Computed values

Within r2SCAN+rVV10, CsInSiF6 (P3m1) is found to have a magnetic moment of 0.00 μB/formula unit. MnGaAl2 (No. 139) was studied in r2SCAN meta-GGA (remark: other calculations of this phase find no net moment), where its total spin moment per formula unit equals 2.01 μB. Within r2SCAN meta-GGA, Ba4HgIn (No. 123) is found to have a magnetic moment per formula unit of 0.25 μB. K2Cu2HfSe4 (No. 12) was studied in r2SCAN meta-GGA, where its net magnetic moment equals 0.00 μB per formula unit. Fe2Ni5Si (P4/mmm) was studied in r2SCAN meta-GGA, where its magnetic moment equals 7.99 μB/formula unit. Within r2SCAN+U, HgNi3O4 (No. 164) is found to have a M_tot per f.u. of 0.00 μ_B. NiAs-type palladium antimonide was studied in r2SCAN meta-GGA, where its magnetic moment equals 0.00 μB/formula unit. Fe5Co3NiPd (Cm) was studied in r2SCAN meta-GGA (remark: another spin order may be lower), where its M_tot per f.u. equals 21.18 μ_B. Within r2SCAN+rVV10, Bi4TeS5 (Cmc21) is found to have a total magnetic moment of 0.00 μB/formula unit. Ca23HgSb8(BO3)8 (No. 143) was studied in r2SCANh, where its total spin moment equals 0.00 μB/formula unit. Zn2VSe4 (No. 82) was studied in DFT (PBEsol) (remark: another spin order may be lower), where its total magnetic moment equals 1.00 μB per formula unit. Within r2SCAN meta-GGA, W3Co2Al (No. 227) is found to have a magnetic moment of 3.80 μB per formula unit. Within r2SCAN+U, VSiO3 (No. 63) is found to have a total magnetic moment per formula unit of 0.00 μB. Within r2SCAN meta-GGA, Nd2Co5B4 (No. 69) (remark: 4f moments left out) is found to have a magnetic moment of 0.62 μB per formula unit. K3Bi3PuS8 (No. 166) was studied in r2SCAN+rVV10, where its magnetic moment equals 0.00 μB per formula unit. Ba2CePtO6 (No. 225) was studied in r2SCAN meta-GGA, where its magnetic moment equals 0.00 μB per formula unit. Within r2SCAN+rVV10, OsAsSe (No. 14) is found to have a magnetic moment of 0.00 μB per formula unit. Within r2SCAN meta-GGA, trivanadium heptoxide (No. 139) (remark: the magnetic order is undecided) is found to have a total spin moment of 0.99 μB per formula unit. NiAs-type MnSe (P63/mmc) was studied in r2SCAN meta-GGA, where its total magnetic moment equals 0.00 μB per formula unit. Within r2SCAN meta-GGA, Y3Sc2Al3O12 garnet is found to have a total magnetic moment per formula unit of 0.00 μB. RaGaGe3H (R3m) was studied in r2SCAN meta-GGA, where its total spin moment equals 0.00 μB/formula unit. Within r2SCAN+rVV10, TlCaYSe3 (Imm2) is found to have a net moment per formula unit of 0.00 μB. Within r2SCAN+rVV10, TbGaSb2 (No. 20) (remark: 4f moments left out) is found to have a magnetic moment of 0.00 μB per formula unit. Within r2SCAN meta-GGA, KBa2GaO4 (No. 62) is found to have a magnetic moment of 0.00 μB per formula unit. Within PBE+U, BaSrNi4O8 (No. 59) (remark: another spin order may be lower) is found to have a total spin moment of 4.00 μB per formula unit. Within TPSS, Co4PtGe (No. 187) (remark: another spin order may be lower) is found to have a total spin moment of 6.02 μB per formula unit. Within r2SCAN+rVV10, Ag25Bi3O18 (No. 147) is found to have a net magnetic moment of 0.00 μB per formula unit. Lu2Fe2Cl (No. 194) was studied in r2SCAN meta-GGA (remark: the magnetic order is undecided), where its total magnetic moment equals 1.99 μB/formula unit. Within r2SCAN meta-GGA, EuGaAl (No. 194) is found to have a net moment per formula unit of 7.12 μB. PbNiTeO6 (P312) was studied in r2SCAN+U, where its total magnetization equals 0.00 μB per formula unit. Mn3CoSb5 (No. 194) was studied in r2SCAN+rVV10, where its net moment per formula unit equals 12.1 μB. TaMoO4 (No. 2) was studied in r2SCAN meta-GGA, where its total magnetization equals 0.00 μB per formula unit.